Computed values

Ag2CdGeTe4 [I-4] / r²SCAN+rVV10 and r²SCAN (remark: signs depend on the cell's orientation) / piezoelectric stress coefficient (e14) -0.14 C/m² / piezoelectric stress coefficient (e15) -0.02 C/m² / piezoelectric stress coefficient (e31) -0.02 C/m² / piezoelectric stress coefficient (e36) 0.02 C/m²
Ag2CdGeS4 [I-42m] / r2SCAN (remark: signs depend on the cell's orientation) / piezoelectric stress coefficient (e14) -0.32 C/m² / piezoelectric stress coefficient (e36) -0.25 C/m²
triclinic Ga2MnS3Se [P1] / r²SCAN and HSE06 (remark: signs depend on the cell's orientation) / piezoelectric stress coefficient (e11) -0.02 C/m² / piezoelectric stress coefficient (e12) 0.00 C/m² / piezoelectric stress coefficient (e13) -0.01 C/m² / piezoelectric stress coefficient (e14) 0.08 C/m² / piezoelectric stress coefficient (e15) 0.01 C/m² / piezoelectric stress coefficient (e16) 0.00 C/m²
trigonal B4LaO12Sc3 / r2SCAN (remark: signs depend on the cell's orientation) / piezoelectric stress coefficient (e11) -0.97 C/m² / piezoelectric stress coefficient (e14) 0.43 C/m²
triclinic La2Mo2O9 [P1] / r2SCAN (remark: signs depend on the cell's orientation) / piezoelectric stress coefficient (e21) 0.27 C/m² / piezoelectric stress coefficient (e22) 0.56 C/m² / piezoelectric stress coefficient (e23) 0.10 C/m² / piezoelectric stress coefficient (e24) -0.10 C/m² / piezoelectric stress coefficient (e25) 0.10 C/m² / piezoelectric stress coefficient (e26) 0.22 C/m²
monoclinic CaLaO6SbSr [Pc] / r2SCAN (remark: signs depend on the cell's orientation) / piezoelectric stress coefficient (e11) 0.24 C/m² / piezoelectric stress coefficient (e12) 0.07 C/m² / piezoelectric stress coefficient (e13) -0.04 C/m² / piezoelectric stress coefficient (e15) 0.20 C/m² / piezoelectric stress coefficient (e24) -0.21 C/m² / piezoelectric stress coefficient (e26) 0.02 C/m²
Al2O3 [Pna21] / r2SCAN (remark: signs depend on the cell's orientation) / piezoelectric stress coefficient (e15) 0.37 C/m² / piezoelectric stress coefficient (e24) 0.07 C/m² / piezoelectric stress coefficient (e31) -0.01 C/m² / piezoelectric stress coefficient (e32) -0.35 C/m² / piezoelectric stress coefficient (e33) 0.96 C/m²
monoclinic AgP3Se6 [C2] / r²SCAN+rVV10 and r²SCAN (remark: signs depend on the cell's orientation) / piezoelectric stress coefficient (e34) 0.10 C/m² / piezoelectric stress coefficient (e36) -0.10 C/m²
monoclinic AsCu2O7P [Cm] / r²SCAN and HSE06 (remark: signs depend on the cell's orientation) / piezoelectric stress coefficient (e31) 0.46 C/m² / piezoelectric stress coefficient (e32) 0.30 C/m² / piezoelectric stress coefficient (e33) -0.08 C/m² / piezoelectric stress coefficient (e35) -0.07 C/m²
triclinic BaO8TaV2 [P1] / r²SCAN+U and HSE06 (remark: signs depend on the cell's orientation) / piezoelectric stress coefficient (e21) -0.57 C/m² / piezoelectric stress coefficient (e22) 0.80 C/m² / piezoelectric stress coefficient (e23) 0.16 C/m² / piezoelectric stress coefficient (e24) -0.19 C/m² / piezoelectric stress coefficient (e25) -0.79 C/m² / piezoelectric stress coefficient (e26) 0.81 C/m²
monoclinic In2S2Se2Zn [C2] / r²SCAN+rVV10 and r²SCAN (remark: signs depend on the cell's orientation) / piezoelectric stress coefficient (e14) -0.05 C/m² / piezoelectric stress coefficient (e16) -0.25 C/m² / piezoelectric stress coefficient (e21) -0.32 C/m² / piezoelectric stress coefficient (e22) -0.03 C/m² / piezoelectric stress coefficient (e23) 0.26 C/m² / piezoelectric stress coefficient (e25) -0.03 C/m²
NaYNiWO6 [P21] / r²SCAN+U and HSE06 (remark: signs depend on the cell's orientation) / piezoelectric stress coefficient (e34) 0.50 C/m² / piezoelectric stress coefficient (e36) 0.00 C/m²
triclinic FeO14P4V [P1] / r²SCAN+U and HSE06 (remark: signs depend on the cell's orientation) / piezoelectric stress coefficient (e11) 0.01 C/m² / piezoelectric stress coefficient (e12) 0.27 C/m² / piezoelectric stress coefficient (e13) 0.08 C/m² / piezoelectric stress coefficient (e14) 0.00 C/m² / piezoelectric stress coefficient (e15) 0.24 C/m² / piezoelectric stress coefficient (e16) 0.17 C/m²